DFT results

Compound	Symmetry	Case	Theory	Remark	Result
rhombohedral MgLuPd4In2	R-3m, No. 166	-	r2SCAN	-	average volume per atom 18 Å³/atom
orthorhombic Sr4Zn3Ga	Pmm2, No. 25	-	r2SCAN	-	nearest-neighbour Zn–Ga distance 2.52 Å; d_NN(Zn–Zn) 2.53 Å; nearest-neighbour Sr–Zn distance 3.25 Å; nearest-neighbour Sr–Ga distance 3.27 Å
R-3m RbSmSe2(10-14) on R-3m RbNdSe2(10-14)	-	-	r2SCAN+rVV10 with HSE06 band edges	4f levels left out	valence-band edge of RbSmSe2 above that of RbNdSe2 0.196 eV; conduction-band edge of RbSmSe2 above that of RbNdSe2 0.199 eV
YAgZnIn	F-43m	-	r2SCAN	-	bulk modulus K 80 GPa
AlAsO4(01-12) deposited on Sr4As2O(001)	-	-	r2SCAN+rVV10	-	work of separation W_sep 1.48 J m⁻²; shortest interatomic distance across the interface 1.95 Å; interface dipole 2.78 eV
CoPS	P213	-	r2SCAN + spin-orbit coupling	-	spin splitting of the valence band 13 meV; magnitude of the conduction-band spin splitting 10 meV
rhombohedral MgHf2Ni9	R-3m, No. 166	-	r2SCAN	-	largest local moment 0.26 μB; magnetic polarization J 0.10 T; unsigned degree of spin polarisation at E_F 74 %; energy of the lowest non-ferromagnetic order relative to the ferromagnetic state 6 meV per magnetic atom
triclinic C16H11BrCl2O2	P-1, No. 2	-	r2SCAN+rVV10	-	C 2p orbital occupancy per atom 2.7; normalized first moment of the occupied C 2p projected density of states about the VBM -5.21 eV; H 1s orbital occupancy per atom 0.7; normalized first moment of the occupied H 1s projected density of states about the VBM -5.90 eV; O 2p orbital occupancy per atom 4.4; normalized first moment of the occupied O 2p projected density of states about the VBM -3.98 eV
non-crystalline HfSiO4	-	tungsten substituting for hafnium, mean of the individual site values	HSE06	this method missed its lab check; a learned potential made the glass; often inside a band	vertical trap level above the valence band edge for q = 0 → -1 5.98 eV; 0 → -1 charge transition level below the conduction band bottom, atoms fixed in the relaxed structure of charge state 0 -0.04 eV
monoclinic Be2Sn2As3P	C2, No. 5	aluminum substituting for beryllium	HSE06	-	E(0/+) - E_VBM 1.34 eV; E_CBM - E(0/+) 0.03 eV
orthorhombic RaMgF4	Cmc2_1, No. 36	-	r2SCAN	-	ΔE(VB1–VB2) 0.00 eV
orthorhombic LaMoO4	Cmcm, No. 63	T = 600 K	r2SCAN+U	-	phonon frequency below which 50% of the heat is carried 61 cm⁻¹; phonon frequency below which 90% of the heat is carried 479 cm⁻¹